{"compound": "tetragonal TiRuFe2", "space_group": "P4/mmm", "system": "lattice fixed to that of VRuFe2", "method": "PBEsol+DMFT", "Sommerfeld coefficient γ [mJ/(mol K²)]": 34.536}
{"compound": "Cr2TiTe4", "space_group": "C2/m", "method": "r²SCAN+rVV10", "constant-volume heat capacity at 50 K [J/(mol K)]": 62.3, "constant-volume heat capacity at 100 K [J/(mol K)]": 122.5, "constant-volume heat capacity at 200 K [J/(mol K)]": 158.2, "constant-volume heat capacity at 298 K [J/(mol K)]": 166.6, "constant-volume heat capacity at 600 K [J/(mol K)]": 172.9, "constant-volume heat capacity at 1000 K [J/(mol K)]": 173.6}
{"compound": "orthorhombic Er2ZnS4", "space_group": "Pnma", "method": "r²SCAN", "phonon entropy at 50 K [J/(mol K)]": 28.0, "phonon entropy at 100 K [J/(mol K)]": 78.4, "phonon entropy at 200 K [J/(mol K)]": 165.2, "phonon entropy at 298 K [J/(mol K)]": 227.5, "phonon entropy at 600 K [J/(mol K)]": 343.7, "phonon entropy at 1000 K [J/(mol K)]": 431.9}
{"compound": "Pd9BiSb2", "space_group": "P4/mmm", "method": "r²SCAN", "energy above the ground-state hull [meV per atom]": 61, "cohesive energy Ec [eV per atom]": 3.99, "electronic density of states at the Fermi level N(EF) [per eV per atom]": 0.90, "γ_bare [mJ/(mol K²)]": 25.6, "density [g cm⁻³]": 11.74, "SOC-corrected formation energy [eV per atom]": -0.283}